First-principles data

crystal	symmetry	functional	result
Sc6SnS3	P21/m	r2SCAN	E$_{hull}$ 92 meV atom⁻¹; E$_{coh}$ 5.01 eV atom⁻¹; density of states at the Fermi energy 0.51 per eV per atom; bare Sommerfeld coefficient 12.1 mJ/(mol K²); calculated density 3.92 g cm⁻³; formation energy E$_{f}$ calculated with spin–orbit coupling (SOC) -1.386 eV atom⁻¹
NbPd$_{4}$Au$_{2}$	P1, no. 1	r2SCAN	E$_{hull}$ 50 meV atom⁻¹; E$_{coh}$ 4.50 eV atom⁻¹; density of states at the Fermi energy 0.52 per eV per atom; bare Sommerfeld coefficient 8.61 mJ/(mol K²); calculated density 13.62 g cm⁻³; formation energy E$_{f}$ calculated with spin–orbit coupling (SOC) -0.271 eV atom⁻¹
Sc$_{4}$RhGa$_{12}$	Im-3m, no. 229	r2SCAN	E$_{hull}$ 7 meV atom⁻¹; E$_{coh}$ 3.85 eV atom⁻¹; density of states at the Fermi energy 0.27 per eV per atom; bare Sommerfeld coefficient 10.7 mJ/(mol K²); calculated density 6.47 g cm⁻³
TbNiZn	P-62m, no. 189	r2SCAN	E$_{hull}$ 4 meV atom⁻¹; density of states at the Fermi energy 0.69 per eV per atom; bare Sommerfeld coefficient 4.92 mJ/(mol K²); calculated density 8.93 g cm⁻³